Calculations on K2Se5 in P212121 with r2SCAN yield an ε_elec from r2SCAN of 6.63.

With r2SCAN, we obtain for Si6B7P7H36 in C2 an ε_elec from r2SCAN of 1.45.

Calculations on BeAl2Se4 in I-4 with r2SCAN yield an ε_elec from r2SCAN of 5.59.

With r2SCAN, we obtain for CuInGeSe4 in I-4 an ε_elec from r2SCAN of 8.36.